Computed values

SCAN gives TiMoNiAl (F-43m) a unit cell volume (Z = 4) of 221.5 Å³.